r2SCAN with spin–orbit coupling gives hexagonal ScTlS2 in P6_3/mmc a valence-band spin splitting Δv of 0.00 meV, a spin-splitting parameter α of the valence band of 0.00 eV Å, a conduction-electron spin splitting of 0.00 meV and a conduction band spin splitting parameter αc of 0.00 eV Å.
HSE06 predicts that monoclinic In5Ni3Zn2Li5O15 in Cm has a theoretical energy gap of 2.89 eV.
r2SCAN+SOC gives Y6Hg2AlIn3 in I4mm a heat of formation of -0.62 eV/atom.
r2SCAN gives CrIr2 in Pnma an electric field gradient (EFG) Vzz at chromium nuclei of 0.37 ×10²¹ V/m², a Cr quadrupolar coupling magnitude of 1.33 MHz and a Cr NQR frequency ν_NQR (highest line) of 0.668 MHz.
HSE06 gives rhombohedral barium titanate ((10-10) biaxial strain, ε = +2%) a theoretical energy gap of 3.86 eV. In the lab, unstrained BaTiO3 (P4mm) shows a band gap of 3.3 eV.
r2SCAN predicts that a neutral indium vacancy defect (Vac_In) (site 3 of 3) in monoclinic GaIn5Sb6 in P2 (24 atoms per supercell, pure elements as reference) has a defect formation enthalpy ΔHf of 2.74 eV.
HSE06 gives hexagonal CrMgN2 in P6_3/mmc an electronic dielectric constant of 16.6, an optical refractive index of 4.07, a birefringence of 1.980, a below-bandgap Fresnel reflectance of 0.367 and an electronic polarizability of 6.94 Å³ per formula unit.
r2SCAN predicts that monoclinic Zr3Sc2Ge4 in P2_1/c has a worst-axis resistivity scaling figure of merit ρ0 × λ of 34.2 ×10⁻¹⁶ Ω m².